When BaCa₃Zn₂ (space group P4mm) is calculated with HISS, the atomic volume is 34.5 Å^3/atom.
We ran r2SCAN meta-GGA on a neutral Y vacancy in YMgGa (space group P6̄2m) (yttrium chemical potential at its upper limit) and found that its formation energy before relaxation is 3.38 eV.
When C vacancy in Sc4C3 (space group I-43d) is calculated with r²SCAN with HSE06 band edges (remark: further charges may be stable), the (2+/+) double donor level above the valence band is 0.74 eV and the (2+/+) double donor level below the conduction band is 0.27 eV.
When CaLaSn2 (space group Amm2) is calculated with r2SCAN meta-GGA, the electron-phonon coupling parameter λep is 0.46, the relative contribution of the three lowest phonon branches to λ is 30 %, the SC transition temperature (Tc) is 0.57 K, the superconducting critical temperature Tc (anisotropic calculation) is 0.68 K, the McMillan Tc is 0.65 K and the Tc^AD is 0.66 K.
When NaCdP (space group F-43m) is calculated with SOGGA, the computed smallest direct gap is 0.178 eV.
When MgCo₄B₄ (space group P4₂/nmc) is calculated with r2SCAN meta-GGA, the reflectance at a wavelength of 450 nm is 57 %, the reflectance at a wavelength of 550 nm is 56 %, the reflectance at a wavelength of 633 nm is 58 % and the reflectance at a wavelength of 650 nm is 58 %.
We ran r²SCAN+U on MnTiO₃ (space group C2/m) and found that its energy above the ground-state hull is 78 meV atom⁻¹ and its calculated density is 4.27 g/cm³. As measured, MnTiO3 (ilmenite, R-3) has a density of 4.596 g/cm³ (X-ray cell).
We ran r2SCAN meta-GGA on La2CuGa3 (space group P-6m2) and found that its intraband plasma frequency is 3.27 eV, its √⟨v_F²⟩ is 3.56 ×10⁵ m/s, its λ × ρ0 is 18.5 ×10⁻¹⁶ Ω m², its minimum plasma frequency is 2.50 eV, its ωp,max is 3.59 eV and its ρ × λ (best axis) is 16.0 ×10⁻¹⁶ Ω m².
We ran r²SCAN+rVV10 on C₆N₃S₂F₈ (space group P1̄) and found that its average atomic basin volume of carbon from Bader analysis is 5.2 Å^3, its average atomic basin volume of nitrogen from Bader analysis is 17.2 Å^3, its average atomic basin volume of sulfur from Bader analysis is 22.2 Å^3 and its average atomic basin volume of fluorine from Bader analysis is 13.8 Å^3.
We ran DFT-LDA on a 2D slab of Ge₄SSe₂Te (space group Pm) (1L) (remark: doubtful: it includes the strain energy of another functional's geometry) and found that its ΔEf is -0.07 eV/atom.
We ran r²SCAN+rVV10 on NaBaYBr₆ (space group P3̄1c) and found that its hole effective mass in the ab plane is 14 m_0 and its effective mass of holes in the c direction is 1.8 m_0.
We ran r2SCAN meta-GGA on Zr₂Ag₃In₃ (space group Pmmm) and found that its B0 is 97 GPa.
We ran HSE06 hybrid DFT on Ar migration by the interstitial mechanism in SnO2 (space group P42/mnm) (rutile, charge 0) and found that its migration energy along [0 0 1] is 0.21 eV.
When Pm (0001) grown on YF₃ (111) is calculated with r²SCAN+rVV10 (remark: this method failed a lab check: work of separation), the work per unit area to separate the interface into two free surfaces is 1.17 J/m^2.
When Fe₂Rh₉Zn (space group P4/mmm) is calculated with r2SCAN meta-GGA, the Fe-3d N(EF) per eV per Fe atom is 0.45, the Rh-4d N(EF) per eV per Rh atom is 0.92 and the Zn-3d N(EF) per eV per Zn atom is 0.028.
When Sb replacing Si paired with P replacing Ge in zinc-blende SiGe (modeled as an ordered alloy) is calculated with HSE06 hybrid DFT (remark: shallow levels aren't counted), the minimum stable defect charge q is 0 e.
When Sr₂Ag₂AsP (space group P6̄m2) is calculated with r²SCAN + spin-orbit coupling, the spin-splitting energy ΔE (VB) is 0.00 meV and the conduction-electron spin splitting is 0.00 meV.
We ran PET-MAD-S 1.6 (machine-learned potential) on ScZn₂ (space group P6/mmm) and found that its ΔEf is -0.43 eV/atom.
When CsBe₂NpCl₈ (space group R3̄) is calculated with r²SCAN+rVV10, the ΔEf is -2.07 eV/atom.
We ran r2SCAN meta-GGA on Ba3NpF10 (space group Cmcm) (remark: has imaginary modes; without LO-TO splitting) and found that its ω_max(Γ) is 527 cm⁻¹.
We ran r²SCAN+rVV10 on Rb₂CdNp₂Se₆ (space group C2/m) and found that its size of the spin moment per neptunium atom with spin-orbit interaction included is 2.84 μ_B.
We ran r²SCAN + spin-orbit coupling on electrons in Na8SnSi6O18 (space group R-3m) and found that its Seebeck coefficient at 300 K and a carrier concentration of 1e+18 cm⁻³ is -403 μV K⁻¹, its Seebeck coefficient at 300 K and a carrier concentration of 1e+19 cm⁻³ is -212 μV K⁻¹ and its Seebeck coefficient at 300 K and a carrier concentration of 1e+20 cm⁻³ is -68 μV K⁻¹.
When Ti3Ta2Nb7 (space group Immm) is calculated with r2SCAN meta-GGA, the B0 is 160 GPa.
When K₃MoO₃F₃ (space group R3) is calculated with DFT (PBEsol), the min. optical phonon freq. at Γ (imag. as negative) is 81.71 cm⁻¹, the ⟨ε∞⟩ is 2.501, the mean long-wavelength refractive index is 1.582 and the birefringence (ne − no) is -0.075.
We ran HSE06 hybrid DFT on Ru₃Si₂B₂ (space group Cmmm) and found that its ΔEf is -0.34 eV/atom.
When NaMn(CO₃)(PO₄) (space group P2₁) is calculated with r²SCAN+U shifted to the HSE06 gap, the static refractive index n(0) is 1.79, the electronic dielectric constant is 3.21, the index of refraction at 589 nm is 1.86, the double refraction at long wavelengths is 0.206, the double refraction for 589 nm light is 0.254 and the Abbe number (νd) is 14.
We ran r2SCAN meta-GGA on TiNiPdAu (space group I4̄m2) and found that its shear elastic modulus is 69.5 GPa, its Young's modulus E is 186 GPa, its Poisson's ratio ν is 0.34, its calculated density is 11.9 g/cm³, its bulk modulus under hydrostatic loading is 193 GPa and its universal anisotropy is 1.6.
We ran HSE06 + spin-orbit coupling on K₂AgSb (space group Cmcm) and found that its Seebeck coefficient at zero doping and 900 K with 1/τ(E) ∝ DOS(E) is -934 μV K⁻¹.
We ran HSE06 hybrid DFT on SbCl₂F₅ (space group P1̄) and found that its computed smallest direct band-gap energy Eg,dir is 3.03 eV, its computed E_gap with SO coupling is 2.95 eV and its computed Eg^dir (with SOC) is 3.00 eV.
We ran r²SCAN+rVV10 on MnTe (0001) grown on SrGd₂O₄ (100) and found that its work per unit area to separate the interface into two free surfaces is 0.242 J/m^2, its shortest film–substrate distance is 3.39 angstrom and its interfacial dipole energy is 0.645 eV.
We ran PBEsol + spin-orbit coupling on Heusler ScNi₂Sn (space group Fm3̄m) and found that its electron-phonon coupling parameter λep is 0.49, its relative contribution of the three lowest phonon branches to λ is 56 %, its SC transition temperature (Tc) is 0.82 K, its superconducting critical temperature Tc (anisotropic calculation) is 0.98 K, its McMillan Tc is 0.91 K and its Tc^AD is 0.93 K.
We ran r²SCAN+rVV10 on La₂PdPtSb₂ (space group P3m1) and found that its number of 5d electrons per lanthanum atom in filled states is 2.0, its occupied La 5d band centre relative to EF is -3.06 eV, its number of 4f electrons per lanthanum atom in filled states is 0.2, its occupied La 4f band centre relative to EF is -2.18 eV, its number of 4d electrons per palladium atom in filled states is 9.3 and its occupied Pd 4d band centre relative to EF is -3.44 eV.